formula	symmetry	theory	remark	volume of the unit cell [Å³]	number of formula units Z
PbCrO4	P21/c	r2SCAN+D3	D3 may have made this false	346.1	4